First-principles data

We ran GGA-PBEsol on nickel diselenide (#12) and found that its volume of the unit cell is 310.1 Å³ and its number of atoms in the cell is 18.
When Ge(CO3)2 (#205) is calculated with r²SCAN, the cell volume V (36 atoms) is 372.2 Å³ and the volume per atom is 10.34 Å³.
When hafnium tantalum carbide (Hf2Ta3C5) (#139) is calculated with r²SCAN, the unit cell volume is 231.6 Å³, the number of formula units Z is 2 and the volume per atom is 11.58 Å³.
When magnesium zinc oxide (Mg3ZnO4) (#123) is calculated with GGA-PBE, the cell volume is 77.98 Å³ and the number of formula units Z is 1.